Calculated properties

Compound  Symmetry  Case  Method  Result
C18H9BO3  C2/c  -  HSE06  calculated least direct gap 3.50 eV; calculated band gap with spin-orbit coupling 3.45 eV
Sc6MoO12  R-3  at 300 K  r2SCAN  lattice thermal conductivity 5.1 W/(m K); isotopically pure lattice thermal conductivity 5.1 W/(m K); lattice thermal conductivity in 100 nm grains 3.7 W/(m K); lattice thermal diffusivity 1.8 mm²/s; isochoric heat capacity 2.77 MJ/(m³ K); heat capacity weighted anharmonic linewidth percent of frequency 3.4
orthorhombic RbK2CdCl5  Immm  -  r²SCAN+rVV10 shifted to the HSE06 gap  onset of direct absorption at 1 per μm 5.37 eV; calculated onset above band gap 0.34 eV; onset of direct absorption at 10 per μm 6.09 eV; direct absorption at 589 nm 0.00 per μm; efficiency of an ideal solar cell 0.5 μm thick by direct absorption 0.0 %
P-4m2 InGaAs2(112) [zincblende (110)] on Fm-3m RbBr(110)  -  -  r²SCAN+rVV10 with HSE06 band edges  valence offset (film less substrate) 2.55 eV; conduction offset (film less substrate) -2.25 eV
monoclinic Ag4ZnGe2S7  Cc  -  HSE06  net moment 0.00 μB per atom
orthorhombic PbMgSnS3  Imm2  -  AM05  energy of formation -0.78 eV per atom
orthorhombic vanadium monoboride  Pnma  -  r2SCAN  states at the Fermi level 0.24 per eV per atom
rhombohedral Cs2U3ReO12  R-3m  -  r²SCAN+U  electron mass (in the ab plane) 5.5 m_e; electron mass (along c) 12 m_e
tetragonal SrCaNb2O6  P4/mmm  1 + 1 superlattice  MACE-MPA-0 (machine-learned potential)  volume 13.4 Å³ per atom
tetragonal WNi2Au  P4/mmm  -  PBEsol  volume 13.3 Å³ per atom
LiInSi2O6 pyroxene  -  -  r²SCAN shifted to the HSE06 gap  onset of direct absorption at 1 per μm 5.92 eV; calculated onset above band gap 0.23 eV; onset of direct absorption at 10 per μm 7.09 eV; direct absorption at 589 nm 0.00 per μm; efficiency of an ideal solar cell 0.5 μm thick by direct absorption 0.0 %
RuBe4Zn  F-43m  -  r2SCAN  net moment 0.00 μB per atom
monoclinic Rb2NaBO3  C2  -  r2SCAN  energy of formation -2.07 eV per atom
monoclinic Rb2HOCl(100)  P21/m  12.5 Å film  PBEsol  surface electron affinity 0.99 eV
monoclinic (O2)SnF5  C2  -  r²SCAN+rVV10  calculated least direct gap 1.21 eV; calculated band gap with spin-orbit coupling 1.18 eV
Sr3SbCl3  Pm-3m  -  r²SCAN+rVV10  volume 34.9 Å³ per atom
monoclinic ordered CdS0.2Se0.8  C2/m  -  PBEsol  volume 21.9 Å³ per atom
Sr6CeO8  Fm-3m  -  r2SCAN  energy above hull 37 meV/atom; cohesive energy 5.60 eV/atom; density 4.85 g/cm³
monoclinic Ni3Pt4Al2  C2/m  -  r²SCAN + SOC  spin magnetisation 0.18 T
cubic BaF2(111) on a high-temperature hexagonal BaAl2O4(0001) substrate  -  -  r²SCAN+rVV10  work of separation 1.29 J/m²; shortest distance across 1.79 Å; interface dipole -0.426 eV
trigonal HgB2Se2  P-3m1  -  r²SCAN+rVV10  net moment 0.00 μB per atom
monoclinic Na2ZnSnO4  Pc  -  r²SCAN+rVV10  calculated band gap 2.26 eV
YSbSe3  P21/m  -  an optimally tuned hybrid (PBE-based, with a spin-orbit correction)  calculated excess of the least direct gap over the band gap, by the optimally tuned hybrid 0.45 eV
monoclinic NaAuP  C2/m  -  r2SCAN  sunlight absorbed by an opaque piece 64 %; daylight through a 10 nm film 42 %; width of hyperbolic range 0.00 eV; mean interband ε2 from 800 to 2500 nm 7.4
tetragonal Hf3Cu4  I4/mmm  -  r2SCAN  absorption of a small sphere in water (400 to 700 nm) 11 μm²/μm³; absorption of a small sphere in water (700 to 1350 nm) 5.1 μm²/μm³
tetragonal Ti2TaNbN4  I4/mmm  -  MACE-MPA-0 (machine-learned potential)  volume 10.2 Å³ per atom
trigonal Rb2InRhO4  P-3m1  -  HSE06  calculated least direct gap 3.12 eV; calculated band gap with spin-orbit coupling 3.11 eV
monoclinic Pt3CuSn  C2/c  -  r2SCAN  elastic constant (C46) -10.1 GPa
tetragonal AgAlSnSe4  I-4  at 600 K  r²SCAN+rVV10  lattice thermal conductivity (a) 0.90 W/(m K); lattice thermal conductivity (b) 0.90 W/(m K); lattice thermal conductivity (c) 0.96 W/(m K)
tetragonal Y5ScMg4(101)  P4/mmm  YMg termination above YMg and YSc  r2SCAN  surface energy 1.04 J/m²
tetragonal TbGa6  P4/nbm  -  r2SCAN  mean Bader basin volume (Tb) 18.4 Å³; mean Bader basin volume (Ga) 19.0 Å³
orthorhombic YMoO3  Pnma  at 300 K  r²SCAN+U  lattice thermal conductivity (a) 2.1 W/(m K); lattice thermal conductivity (b) 2.0 W/(m K); lattice thermal conductivity (c) 1.7 W/(m K)